Within r²SCAN+rVV10, TaSe4At (space group P-1, #2) is found to have a formation energy relative to the convex hull of 34 meV atom⁻¹, a DOS at E_F of 0.24 per eV per atom, an unenhanced Sommerfeld coefficient γ of 3.42 mJ/(mol K²), a D_calc of 6.82 g cm⁻³ and an energy of formation including the spin-orbit interaction of -0.486 eV per atom.
Ti2NbTe6 (space group C2/m, #12) was studied in r²SCAN+rVV10, where its formation energy relative to the convex hull equals 27 meV atom⁻¹, its cohesion energy equals 4.22 eV per atom, its DOS at E_F equals 0.42 per eV per atom, its unenhanced Sommerfeld coefficient γ equals 8.91 mJ/(mol K²), its D_calc equals 6.28 g cm⁻³ and its energy of formation including the spin-orbit interaction equals -0.704 eV per atom.
Y2Pt (space group Pnma, #62) was studied in r²SCAN, where its formation energy relative to the convex hull equals 0.0 meV atom⁻¹, its cohesion energy equals 5.64 eV per atom, its DOS at E_F equals 0.93 per eV per atom, its unenhanced Sommerfeld coefficient γ equals 6.57 mJ/(mol K²), its D_calc equals 8.20 g cm⁻³ and its energy of formation including the spin-orbit interaction equals -0.991 eV per atom.
Within r²SCAN, CaY2Ga9 (space group P4/mmm, #123) is found to have a formation energy relative to the convex hull of 113 meV atom⁻¹, a cohesion energy of 3.44 eV per atom, a DOS at E_F of 0.46 per eV per atom, an unenhanced Sommerfeld coefficient γ of 13.0 mJ/(mol K²) and a D_calc of 6.05 g cm⁻³.